DFT results

Crystal  Symmetry  Case  Functional  Remark  Result
Ag2CdGeTeSe3  Cm  Ge vacancy  r2SCAN+rVV10 with HSE06 band edges  further charges may be stable  (2+/+) defect level above the top of the valence band 0.28 eV; (2+/+) defect level below the bottom of the conduction band 0.41 eV
amorphous Si3N4  -  Y on Si's site, mean over sites  DFT-HSE06  this method failed its lab check in oxides; a learned potential made the glass; the carrier often lies away from the defect  (0/-) defect level above the top of the valence band 0.80 eV; (0/-) defect level below the bottom of the conduction band 3.41 eV
baddeleyite-type hafnium dioxide  -  defect pair of a Ca substitutional on Hf and a Sn substitutional on Hf (CaHf–SnHf)  PBE0  some electrons of Ca_Hf–Sn_Hf(-4) may be the host's own  (2-/4-) defect level above the top of the valence band 5.32 eV
Zn2SnO4  P4122  Sb on Sn's site  DFT-HSE06  -  (+/0) defect level above the top of the valence band 3.29 eV; (+/0) defect level below the bottom of the conduction band 0.03 eV
a-Hf2Si2N2O5  -  P substitutional on Si (PSi), mean across sites  DFT-r2SCAN  the same calculation in HSE06 failed its lab check in oxides; a learned potential made the glass  (+/0) defect level above the top of the valence band 3.04 eV; (0/-) defect level above the top of the valence band 1.90 eV; (+/-) defect level above the top of the valence band 2.47 eV
BiTeO4  C2  Te vacancy  DFT-HSE06  further charges may be stable  (2+/+) defect level above the top of the valence band 0.50 eV; (2+/+) defect level below the bottom of the conduction band 3.24 eV; (+/0) defect level above the top of the valence band 1.32 eV; (+/0) defect level below the bottom of the conduction band 2.42 eV; (0/-) defect level above the top of the valence band 1.33 eV; (0/-) defect level below the bottom of the conduction band 2.42 eV
tetragonal AgCd2AlTe4  I-42m  N substitutional on Te (NTe)  DFT-HSE06  -  (0/-) defect level above the top of the valence band 0.06 eV; (0/-) defect level below the bottom of the conduction band 1.77 eV
monoclinic trirhenium nonaiodide  P21/m  Se substitutional on I (SeI), Wyckoff 2e, x = 0.46, y = 0.25, z = 0.56  r2SCAN+rVV10 with HSE06 band edges  -  (0/-) defect level above the top of the valence band 0.94 eV; (0/-) defect level below the bottom of the conduction band 0.39 eV
ZnAl2O4 spinel  Fd-3m  Al on Zn's site  DFT-HSE06  -  (+/0) defect level above the top of the valence band 5.92 eV; (+/0) defect level below the bottom of the conduction band 0.07 eV
rock-salt strontium monotelluride  -  H at an interstitial site (H_i)  DFT-HSE06  -  (+/-) defect level above the top of the valence band 1.28 eV; (+/-) defect level below the bottom of the conduction band 1.17 eV
Sr3GeO5  P4/ncc  interstitial Ge  DFT-HSE06  -  (4+/2+) defect level above the top of the valence band 1.49 eV; (4+/2+) defect level below the bottom of the conduction band 3.13 eV; (2+/0) defect level above the top of the valence band 2.81 eV; (2+/0) defect level below the bottom of the conduction band 1.81 eV; (0/-) defect level above the top of the valence band 3.98 eV; (0/-) defect level below the bottom of the conduction band 0.64 eV
orthorhombic Ge4Se9  Pca21  I substitutional on Se (ISe), site 4a: 0.15 0.3 0.09  DFT-HSE06  -  (+/0) defect level above the top of the valence band 1.36 eV; (+/0) defect level below the bottom of the conduction band 0.99 eV; (0/-) defect level above the top of the valence band 1.41 eV; (0/-) defect level below the bottom of the conduction band 0.94 eV